Simulation summary

1. ScSbSTe2 (space group R3m, rhombohedral): LDA unit cell volume (hexagonal axes) 391.6 Å³, number of atoms in the cell 15
2. sodium magnesium aluminum sulfide (NaMg2AlS4) (space group I-42m, tetragonal): vdW-DF2 volume of the unit cell 378.0 Å³, number of formula units Z 2